Computed values

We ran r²SCAN on Sr4Zn3In (Pmm2) and found that its energy above hull is 39 meV/atom, its cohesive energy is 2.02 eV/atom, its states at Fermi level is 0.84 per eV per atom, its unenhanced Sommerfeld coefficient is 15.92 mJ/(mol K²) and its density is 4.22 g/cm³.
Experiment gives Cr (Im-3m) a Sommerfeld coefficient of 1.47 mJ/(mol K²) (low-temperature calorimetry). We ran PBEsol+DMFT on bcc elemental chromium (Cr) and found that its electronic heat capacity coefficient γ is 1.904 mJ/(mol K²).
We ran r²SCAN on Ag3Mg2Ge (P63/mmc) and found that its energy above hull is 99 meV/atom, its cohesive energy is 2.73 eV/atom, its states at Fermi level is 0.23 per eV per atom, its unenhanced Sommerfeld coefficient is 3.24 mJ/(mol K²) and its density is 6.64 g/cm³.
We ran PBEsol+DMFT on a (110) film of MgIr8 (about 12 Å thick ({100} on the underlying cubic axes), with Ru for the outermost Ir) and found that its electronic heat capacity coefficient γ is 32.985 mJ/(mol K²).
When Ba7ScB6O18 (R-3) is calculated with r²SCAN, the isochoric heat capacity (50 K) is 154 J/(mol K), the isochoric heat capacity (100 K) is 317 J/(mol K), the isochoric heat capacity (200 K) is 477 J/(mol K), the isochoric heat capacity (298 K) is 566 J/(mol K), the isochoric heat capacity (600 K) is 704 J/(mol K) and the isochoric heat capacity (1000 K) is 758 J/(mol K).
As measured, MgH2 (P42/mnm) has a heat capacity of 35.4 J/(mol K) (single crystal, 298 K) and a standard entropy of 31.09 J/(mol K) (298.15 K). We ran PBEsol on γ-MgH2 (Pbcn) (started as Pbcn) and found that its lowest optical phonon at the zone centre (negative if imaginary) is 177.7 cm⁻¹, its heat capacity at constant pressure at 300 K is 35.70 J/(mol K) and its entropy at 298.15 K is 31.86 J/(mol K).
We ran r2SCAN+rVV10 on Ta2InSe4 (Imm2) and found that its energy above hull is 3 meV/atom, its cohesive energy is 5.13 eV/atom, its states at Fermi level is 0.37 per eV per atom, its unenhanced Sommerfeld coefficient is 6.09 mJ/(mol K²), its density is 7.72 g/cm³ and its formation energy with spin-orbit coupling is -0.822 eV/atom.
When Pt2BaSb (R-3m) is calculated with r2SCAN+rVV10, the energy above hull is 112 meV/atom, the cohesive energy is 5.09 eV/atom, the states at Fermi level is 0.40 per eV per atom, the unenhanced Sommerfeld coefficient is 3.72 mJ/(mol K²), the density is 10.67 g/cm³ and the formation energy with spin-orbit coupling is -0.725 eV/atom.
We ran r2SCAN+U on NiSbF5 (P-1) and found that its isochoric heat capacity (50 K) is 35.0 J/(mol K), its isochoric heat capacity (100 K) is 76.3 J/(mol K), its isochoric heat capacity (200 K) is 128.1 J/(mol K), its isochoric heat capacity (298 K) is 149.1 J/(mol K), its isochoric heat capacity (600 K) is 167.3 J/(mol K) and its isochoric heat capacity (1000 K) is 172.2 J/(mol K).
We ran PBEsol+DMFT on CdZnRh4Sc2 (P4/mmm) and found that its electronic heat capacity coefficient γ is 9.928 mJ/(mol K²).
When YPo (Fm-3m) is calculated with r2SCAN+rVV10, the cohesive energy is 4.53 eV/atom, the states at Fermi level is 0.67 per eV per atom, the unenhanced Sommerfeld coefficient is 3.16 mJ/(mol K²), the density is 7.90 g/cm³ and the formation energy with spin-orbit coupling is -1.020 eV/atom.
When TiZr3Sb2P2 (P3m1) is calculated with r²SCAN, the energy above hull is 8 meV/atom, the cohesive energy is 5.41 eV/atom, the states at Fermi level is 0.28 per eV per atom, the unenhanced Sommerfeld coefficient is 5.28 mJ/(mol K²), the density is 6.36 g/cm³ and the formation energy with spin-orbit coupling is -1.213 eV/atom.